First-principles data

ScTiCo2Sb2 in Pmn21; r²SCAN + SOC; orbital moment of Ti for a-axis magnetisation: -0.001 μ_B; Ti orbital magnetic moment (spin quantization axis along b): -0.003 μ_B